luzonite-type In0.25Ga0.75As, H_i | DD-RSH-CAM | transition level above valence band (+1/-1): 0.94 eV | transition level below conduction band (+1/-1): 0.19 eV
Lu3ScO6 (R-3), interstitial Lu | r2SCAN with HSE06 band edges | transition level above valence band (+3/+2): 3.77 eV | transition level below conduction band (+3/+2): 2.18 eV | transition level above valence band (+2/+1): 4.26 eV | transition level below conduction band (+2/+1): 1.69 eV | transition level above valence band (+1/0): 5.40 eV | transition level below conduction band (+1/0): 0.55 eV
RuMo2Se4 (P-1), I on Se's site, site 2i at 0.28 0.79 0.78 | r2SCAN with HSE06 band edges | transition level above valence band (+1/0): 0.88 eV | transition level below conduction band (+1/0): 0.03 eV
4H-SiC (P63mc), As on Si's site next to a vacancy of Si | HSE06 (remark: As_Si–v_Si(0) can rearrange into a lower defect; As_Si–v_Si can rearrange into a lower defect) | transition level above valence band (0/-1): 1.86 eV | transition level below conduction band (0/-1): 1.29 eV
scheelite-type VYO4, vanadium on the yttrium site | HSE06 | transition level above valence band (+2/+1): 1.32 eV | transition level below conduction band (+2/+1): 3.08 eV | transition level above valence band (+1/0): 1.85 eV | transition level below conduction band (+1/0): 2.55 eV | transition level above valence band (0/-1): 3.20 eV | transition level below conduction band (0/-1): 1.20 eV
BeCdS2 (I-42d), H_i | DD-RSH-CAM | transition level above valence band (+1/-1): 2.65 eV | transition level below conduction band (+1/-1): 1.41 eV
beta-SrCN2, Sr_i | HSE06 (remark: further charges may be stable) | transition level above valence band (+2/+1): 2.32 eV | transition level below conduction band (+2/+1): 2.07 eV | transition level above valence band (+1/0): 3.64 eV | transition level below conduction band (+1/0): 0.74 eV
CuAu-I ordered InGaAs2 (P-4m2), interstitial As | HSE06 | transition level above valence band (+1/0): 0.70 eV | transition level below conduction band (+1/0): 0.00 eV
orthorhombic BeSiN2 (Pna21), C on N's site, site 4a at 0.08 0.62 0.37 | HSE06 | transition level above valence band (+1/0): 0.67 eV | transition level below conduction band (+1/0): 5.83 eV | transition level above valence band (0/-1): 2.04 eV | transition level below conduction band (0/-1): 4.47 eV
InSbSe (Cm), As_Se, Wyckoff site 2a, x = 0.42, y = 0, z = 0.74 | r2SCAN+rVV10 with HSE06 band edges | transition level above valence band (+1/-1): 0.24 eV | transition level below conduction band (+1/-1): 1.27 eV
Na3AsS3 (P2_13), Na_As | DD-RSH-CAM | transition level above valence band (+2/0): 1.73 eV | transition level below conduction band (+2/0): 2.61 eV | transition level above valence band (0/-2): 2.34 eV | transition level below conduction band (0/-2): 2.00 eV
h-BN (P6_3/mmc), Mg_B–C_N center | r2SCAN (remark: C_N–Mg_B(-1) has rearranged away from the named sites; C_N–Mg_B(-2) has rearranged away from the named sites) | transition level above valence band (-1/-2): 2.33 eV
Ag2SiO3 (P212121), Cl on O's site, site 4a at 0.1 0.94 0.96 | HSE06 | transition level above valence band (+1/0): 1.93 eV | transition level below conduction band (+1/0): 0.09 eV
ZnCa2O3 (Cmc2_1), O_i | r2SCAN with HSE06 band edges | transition level above valence band (+1/0): 0.76 eV | transition level below conduction band (+1/0): 3.31 eV | transition level above valence band (0/-1): 1.61 eV | transition level below conduction band (0/-1): 2.46 eV | transition level above valence band (-1/-2): 2.37 eV | transition level below conduction band (-1/-2): 1.70 eV
tetragonal WMgSr2O6, Mg_W | HSE06 | transition level above valence band (-1/-3): 1.64 eV | transition level below conduction band (-1/-3): 2.82 eV | transition level above valence band (-3/-4): 2.00 eV | transition level below conduction band (-3/-4): 2.46 eV
B1 AlN, N_Al | HSE06 | transition level above valence band (+2/+1): 0.56 eV | transition level below conduction band (+2/+1): 5.49 eV | transition level above valence band (+1/0): 1.30 eV | transition level below conduction band (+1/0): 4.76 eV | transition level above valence band (0/-2): 1.73 eV | transition level below conduction band (0/-2): 4.33 eV
Y4Al2O9 (P21/c), interstitial Al | HSE06 | transition level above valence band (+3/+1): 4.23 eV | transition level below conduction band (+3/+1): 1.81 eV
CuYBaSe3 (Cmcm), Cu_Y | HSE06 (remark: further charges may be stable) | transition level above valence band (0/-1): 0.04 eV | transition level below conduction band (0/-1): 1.73 eV | transition level above valence band (-1/-2): 0.53 eV | transition level below conduction band (-1/-2): 1.24 eV
Bi2Ba4O (I4mm), Te_Bi, Wyckoff site 2a, x = 0, y = 0, z = 0.53 | HSE06 | transition level above valence band (+1/0): 1.07 eV | transition level below conduction band (+1/0): 0.00 eV
cubic Sc2O3 (Ia-3), interstitial Na | r2SCAN with HSE06 band edges (remark: further charges may be stable) | transition level above valence band (+1/0): 4.92 eV | transition level below conduction band (+1/0): 0.77 eV
CdAg2SiTeSe3 (Cm), V_Ag | HSE06 | transition level above valence band (0/-1): 0.10 eV | transition level below conduction band (0/-1): 1.11 eV
inverse spinel SnZn2O4 (Imma), Dy_Zn, Wyckoff position 4e at (0, 0.25, 0.64) | r2SCAN with HSE06 band edges (remark: further charges may be stable; 4f levels left out) | transition level above valence band (+1/0): 2.79 eV | transition level below conduction band (+1/0): 0.03 eV
ordered AgIn0.5Al0.5O2 (P-3m1), H_i | HSE06 | transition level above valence band (+1/0): 1.99 eV | transition level below conduction band (+1/0): 0.06 eV
Sc2YN3 (P-3m1), H_i | HSE06 | transition level above valence band (+1/0): 0.91 eV | transition level below conduction band (+1/0): 0.00 eV
wurtzite GaN, V_N–B_Ga center | HSE06 | transition level above valence band (+3/+1): 0.74 eV | transition level below conduction band (+3/+1): 2.46 eV
rutile HfO2, C_O | HSE06 (remark: further charges may be stable) | transition level above valence band (+4/-1): 2.73 eV | transition level below conduction band (+4/-1): 2.91 eV | transition level above valence band (-1/-2): 3.32 eV | transition level below conduction band (-1/-2): 2.32 eV
SnSr6O8 (Fm-3m), Sn_i | r2SCAN with HSE06 band edges (remark: further charges may be stable) | transition level above valence band (+4/+3): 1.61 eV | transition level below conduction band (+4/+3): 2.36 eV | transition level above valence band (+3/+2): 1.66 eV | transition level below conduction band (+3/+2): 2.31 eV | transition level above valence band (+2/0): 3.51 eV | transition level below conduction band (+2/0): 0.46 eV
Al4BaO7 (Pnma), O_i | HSE06 (remark: further charges may be stable) | transition level above valence band (+1/0): 1.09 eV | transition level below conduction band (+1/0): 4.95 eV | transition level above valence band (0/-2): 2.71 eV | transition level below conduction band (0/-2): 3.32 eV
ordered Mg0.75Hg0.25Se (Pmn2_1), H_i | r2SCAN+rVV10 with HSE06 band edges (remark: further charges may be stable) | transition level above valence band (+1/-1): 2.02 eV | transition level below conduction band (+1/-1): 0.55 eV
ordered AlSb0.5As0.5 (I-42d), V_As | r2SCAN+rVV10 with HSE06 band edges | transition level above valence band (+1/0): 0.74 eV | transition level below conduction band (+1/0): 1.09 eV | transition level above valence band (0/-1): 0.78 eV | transition level below conduction band (0/-1): 1.05 eV
BaCu2O2 (I41/amd), Cu vacancy | HSE06 (remark: further charges may be stable) | transition level above valence band (0/-1): 0.48 eV | transition level below conduction band (0/-1): 2.10 eV
BaS2 (C2/c), Cl on S's site | r2SCAN+rVV10 with HSE06 band edges | transition level above valence band (+1/0): 1.43 eV | transition level below conduction band (+1/0): 1.28 eV | transition level above valence band (0/-1): 1.46 eV | transition level below conduction band (0/-1): 1.25 eV